Crystal, Space group, Functional, Re(ε) at 633 nm, ε2 at 633 nm
Ir₂FeAl, No. 123, r²SCAN, 13, 30
Ba3Mn2ScO9, P-3m1, r2SCAN+U, 7.5, 2.9
MgHf2C, P63/mmc, r²SCAN, -1.7, 13
MgRh₄Zn₂Si, No. 123, r²SCAN, 1.3, 17
La₂Pt₂Au, No. 127, r²SCAN, -1.9, 13
PtCu4Zn4, I4/mmm, r²SCAN, -13, 7.4
ErGa₃, No. 221, r²SCAN, -13, 35
BaYRh₄, No. 216, r²SCAN, -13, 20
Ti₃Ru₄Al, No. 139, r²SCAN, 26, 31
ZrCo₃B, No. 221, r²SCAN, 11, 20
GaZr₄N₃, No. 194, r²SCAN, -6.5, 26
AgAu₄Zn₂Si, No. 166, r²SCAN, -20, 15
Ca₂Pd₄Ga₃Al, No. 115, r²SCAN, -16, 12
RhIr, C2/m, r²SCAN, -16, 40
La₅CS₄, No. 87, r²SCAN, 1.3, 3.4
ordered ScSe₀.₅S₀.₅, No. 160, r²SCAN, -5.5, 8.7